intermetallic CoZnAl2 in P4/mmm was studied in r2SCAN, where its cell volume V (Z = 1) equals 51.96 Å³ and its volume per atom equals 12.99 Å³.
Within SevenNet-l3i5+D3(BJ) (machine-learned potential), Sr2TiZrO6 (strontium titanium zirconium oxide) in I4/m is found to have a cell volume V of 260.9 Å³, a number of atoms in the cell of 20 and a volume per atom of 13.05 Å³.
Within MACE-MPA-0 (machine-learned potential), intermetallic Ti4PtNiAl6 in Imm2 is found to have a volume of the unit cell (Z = 2) of 364.8 Å³ and a volume per atom of 15.20 Å³.
Ca3In2O6 in I4/mmm was studied in PBEsol, where its unit-cell volume equals 316.2 Å³ and its number of formula units Z equals 2.
MnNbO4 (manganese niobium oxide) in P-1 was studied in r2SCAN, where its unit-cell volume equals 132.1 Å³, its number of formula units Z equals 2 and its volume per atom equals 11.01 Å³.
Within PBE, intermetallic CoCuAl in F-43m is found to have a volume of the unit cell (12 atoms) of 171.4 Å³.
Within r2SCAN, ZnGeAs2 in Ama2 is found to have a volume of the unit cell (Z = 8) of 725.6 Å³ and a volume per atom of 22.68 Å³.
VMnSb in P4/nmm was studied in r2SCAN, where its unit-cell volume (6 atoms) equals 105.9 Å³ and its volume per atom equals 17.65 Å³.
Within PBE, Cs4NaLi3Si2O8 in P1 is found to have a volume of the unit cell (18 atoms) of 315.3 Å³.
Within PBEsol, Ti2FePtSb2 (titanium iron platinum antimonide) in I-42d is found to have a volume of the unit cell (24 atoms) of 431.4 Å³.
Within LDA, Sn2SSe in Amm2 is found to have a unit cell volume of 192.5 Å³ and a number of formula units Z of 2.
Within HSE06, CaFe2PtO6 in C2/c is found to have a unit cell volume of 493.6 Å³ and a number of formula units Z of 4.
Within AM05, shandite-type Rh3Pb2Se2 is found to have a unit-cell volume (hexagonal axes, Z = 3) of 405.4 Å³.
Within PBEsol, B2 LuAg is found to have a volume of the unit cell (Z = 1) of 43.14 Å³ and a volume per atom of 21.57 Å³.
GePb6C in Pm was studied in LDA, where its unit cell volume (Z = 1) equals 209.8 Å³.
Within r2SCAN+U+rVV10, V(AsO4)F in C2/m is found to have a cell volume of 371.3 Å³ and a number of atoms in the cell of 28.
Ba6Si (barium silicide) in P21/c was studied in r2SCAN, where its unit cell volume (Z = 8) equals 3106 Å³.
TlCoBiCl6 in P312 was studied in PBEsol, where its unit-cell volume (Z = 1) equals 263.7 Å³.
Within r2SCAN+U, VO (vanadium oxide) in P3m1 is found to have a unit-cell volume (18 atoms) of 184.7 Å³.
Within PBE, SiO2 in P6222 is found to have a cell volume of 128.0 Å³ and a number of atoms in the cell of 9.
MnFeO3 (manganese iron oxide) in Cm was studied in r2SCAN, where its unit-cell volume equals 391.2 Å³ and its number of formula units Z equals 6.
Within PBEsol, ScInSi2O7 in C2 is found to have a unit cell volume (Z = 2) of 259.5 Å³ and a volume per atom of 11.80 Å³.
CaRhSi (calcium rhodium silicide) in P4/nmm was studied in MACE-MPA-0 (machine-learned potential), where its volume of the conventional unit cell (6 atoms) equals 119.6 Å³ and its volume per atom equals 19.93 Å³.
Within LDA, Ge4SSe3 in Pmc21 is found to have a unit cell volume (16 atoms) of 336.3 Å³ and a volume per atom of 21.02 Å³.
Nb3WTe6Se2 in Imm2 was studied in r2SCAN+rVV10, where its cell volume V equals 608.4 Å³ and its number of formula units Z equals 2.
Within r2SCAN+D3(BJ), C18H14O2Se2 in P-1 is found to have a conventional cell volume of 382.0 Å³ and a number of atoms in the cell of 36.
Within r2SCAN+U, Li5WO5 (lithium tungsten oxide) in C2/m is found to have a volume of the conventional unit cell (Z = 2) of 210.3 Å³.
Within r2SCAN, In5GaN2Bi4 in C2 is found to have a volume of the conventional unit cell of 648.9 Å³ and a number of formula units Z of 2.
Zn2HfO4 (zinc hafnium oxide) in C2/m was studied in r2SCAN, where its conventional cell volume equals 178.1 Å³ and its number of atoms in the cell equals 14.
Within optPBE-vdW, intermetallic RuAl2 in I4/mmm is found to have a volume of the conventional unit cell of 84.56 Å³, a number of atoms in the cell of 6 and a volume per atom of 14.09 Å³.
Ti4GaAlN2 in P-6m2 was studied in PBEsol, where its volume of the conventional unit cell equals 102.2 Å³, its number of formula units Z equals 1 and its volume per atom equals 12.77 Å³.
CO2 in P42/mnm was studied in HSE06+D3, where its unit cell volume equals 90.66 Å³ and its number of formula units Z equals 2.